Ba4Bi2Te (I-42d) / r²SCAN / ΔH_f -1.48 eV atom⁻¹
Ba6Te3SI2 (C2/m) / r2SCAN+rVV10 / first-neighbor distance r(Ba–S) 3.26 Å / first-neighbor distance r(Ba–Te) 3.37 Å / first-neighbor distance r(Ba–I) 3.52 Å
CuPt2TiO7 (P2/m) / r2SCAN+U / largest site-resolved magnetic moment 0.60 μB / J_s 0.00 T / absolute spin polarisation at the Fermi level 49 % / E(lowest non-FM order) − E(FM) -49.5 meV per magnetic atom
La3Pt4Sn4 (Immm) / r²SCAN / reflectivity for light of wavelength 450 nm 49 % / reflectivity for light of wavelength 550 nm 49 % / reflectivity for light of wavelength 633 nm 53 % / reflectivity for light of wavelength 650 nm 53 %
LaPd3 on Si(001) / r2SCAN with HSE06 band edges (remark: this method failed its lab check) / n-type barrier height 0.40 eV / p-type barrier height 0.72 eV
YPt4In6 (I-42m) / r²SCAN / first-neighbor distance r(Pt–In) 2.64 Å / first-neighbor distance r(Y–Pt) 3.18 Å
Ag2ScPd2 (C2/m) / HSE03 / calculated E_g 0.00 eV
WCoP2 (P63/mmc) / r²SCAN / transition temperature T_c calculated with μ* set to 0.10 1.9 K / transition temperature T_c calculated with μ* set to 0.16 0.42 K
P4/mmm TiAlN2(001) [rock salt (100)]/P-4m2 AlGaAs2(001) [zincblende (100)] junction / r2SCAN+rVV10 (remark: this method failed a lab check: work of separation) / work of separation per unit area 1.80 J m⁻²
BaNi2Zn (R-3m) / r²SCAN / real part of the dielectric constant at a wavelength of 633 nm -1.1 / Im(ε) at 633 nm 14
Na3ErBi2Se6 (C2/m) / r2SCAN+rVV10 / electron density-of-states effective mass 1.2 m_0 / 300 K effective density of conduction-band states N_C 3.2e+19 per cm³ / energy separation to the next conduction band 0.72 eV / effective mass of a hole (m*_h) 0.55 m_0 / hole density-of-states effective mass 0.97 m_0 / effective density of states at the valence band edge at 300 K 2.4e+19 per cm³
BaInAs (Pnma) / r2SCAN+rVV10 / absolute value of eQV_zz/h at the indium nucleus 210 MHz / highest NQR transition frequency for In 34.7 MHz / V_zz at the As nucleus 18.1 ×10²¹ V/m² / As-site field-gradient asymmetry parameter 0.40 / absolute value of eQV_zz/h at the arsenic nucleus 136 MHz / highest NQR transition frequency for As 70.0 MHz
YScGe (P-62m) / r²SCAN / electronic DOS at the Fermi energy 0.36 per eV per atom
zircon-type HfSiO4, Re substitutional on Si, 12.5% Re-doped / GGA-PBEsol (remark: doubtful: the run may have ended in a false, metastable or unconverged electronic or spin state) / total spin magnetic moment of the cell 1 μB / maximum site-projected spin moment 0.439 μB
LaPdGa6 (P4/mmm) / optPBE-vdW / V/N 19.8 A^3/atom
GeSeS (I212121) / HSE06 / calculated smallest valence-to-conduction band separation at the same k-point 2.91 eV / calculated band gap with SOC 2.67 eV